DFT results

## AlBa$_2$CuMn$_2$P$_4$ in P-4m2
r²SCAN results
energy of formation: -0.96 eV/atom

## N$_3$Sr$_2$Ta in Cmc2$_1$
r²SCAN+rVV10 results
energy of formation: -1.38 eV/atom

## TaRuCN in P3m1
LDA results
energy of formation: -0.13 eV/atom

## Se$_4$SiTl$_2$Zn in I-4
r²SCAN+rVV10 results
energy of formation: -0.56 eV/atom